Computed values

[DFT (r2SCAN)] cementite-type tricobalt carbide, dilute Sn impurity: dilute heat of solution of Sn = 2.07 eV, tin solution energy E_sol at saturation = 2.07 eV, relaxation volume of the Sn solute = 11.1 Å³